Calculated properties

r²SCAN predicts that beryllium thorium nitride (Be4ThN4) (space group I422) has a unit cell volume (18 atoms) of 200.5 Å³.
GGA-PBEsol predicts that copper lead fluoride (CuPbF6) (space group R-3) has a unit cell volume (hexagonal axes) of 354.2 Å³, a number of formula units Z of 3 and a volume per atom of 14.76 Å³.
GGA-PBEsol gives intermetallic Ti3WFe2 (space group P4/mmm) a unit cell volume of 80.88 Å³ and a number of atoms in the cell of 6.
GGA-PBEsol predicts that lanthanum zirconium palladium germanide (LaZrPd2Ge2) (space group P-3m1) has a unit cell volume (Z = 1) of 117.3 Å³.
rev-vdW-DF2 predicts that AgInS2 (space group Pmn21) has a unit cell volume of 203.3 Å³ and a number of formula units Z of 2.
MACE-MPA-0 (machine-learned potential) gives intermetallic Ag4ZnIn2 (space group C2/m) a unit cell volume (14 atoms) of 281.2 Å³.
LDA gives HfZrMoIr (space group F-43m) a unit cell volume of 269.8 Å³, a number of atoms in the cell of 16 and a volume per atom of 16.86 Å³.
GGA-PBE predicts that cubic BSb has a unit cell volume of 146.7 Å³ and a number of formula units Z of 4.
r²SCAN predicts that SrPb(CN2)2 (space group Pmc21) has a unit cell volume (16 atoms) of 271.4 Å³.
GGA-PBEsol predicts that Cu2ZnGeTe4 (space group I-42m) has a unit cell volume (16 atoms) of 426.3 Å³.
BEEF-vdW predicts that intermetallic LaIrZn (space group Imma) has a unit cell volume (12 atoms) of 239.2 Å³.
r²SCAN gives Sr2Pd4As2BiP (space group P4mm) a unit cell volume of 208.9 Å³ and a number of formula units Z of 1.
PET-OMAD-S (machine-learned potential) gives hafnium zirconium nitride (HfZr2N3) (space group Immm) a unit cell volume of 139.7 Å³, a number of atoms in the cell of 12 and a volume per atom of 11.64 Å³.
r²SCAN predicts that titanium niobium nitride (TiNb3N6) (space group P2_1/m) has a unit cell volume (20 atoms) of 195.0 Å³ and a volume per atom of 9.750 Å³.
HSE gives vanadium cobalt germanide (VCoGe) (space group F-43m) a unit cell volume of 160.9 Å³, a number of atoms in the cell of 12 and a volume per atom of 13.41 Å³.
GGA-PBE gives ferroelectric LiNbO3 a unit cell volume (hexagonal axes, 30 atoms) of 326.0 Å³ and a volume per atom of 10.87 Å³.
r²SCAN gives Cd6S2SeTe3 (space group P3m1) a unit cell volume (Z = 1) of 368.7 Å³ and a volume per atom of 30.73 Å³.
r²SCAN gives Zn2NiCo2Se5 (space group C2221) a unit cell volume of 859.6 Å³, a number of formula units Z of 4 and a volume per atom of 21.49 Å³.
LDA gives Ge2SeTe (space group R-3m) a unit cell volume (hexagonal axes, 12 atoms) of 274.6 Å³.
HSE predicts that intermetallic Nb3VMo4 (space group P4/mmm) has a unit cell volume of 126.8 Å³, a number of atoms in the cell of 8 and a volume per atom of 15.85 Å³.
PBE+U predicts that glaserite-type K3TmV2O8 has a unit cell volume of 236.6 Å³ and a number of atoms in the cell of 14.
GGA-PBEsol gives In4AsSb3 (space group P-43m) a unit cell volume (8 atoms) of 263.7 Å³.
HSE gives CaScTaNbO3N3 (space group R3) a unit cell volume (hexagonal axes, 30 atoms) of 360.9 Å³ and a volume per atom of 12.03 Å³.
r²SCAN+rVV10 predicts that In2SiSeS2 (space group P-1) has a unit cell volume of 309.7 Å³, a number of atoms in the cell of 12 and a volume per atom of 25.81 Å³.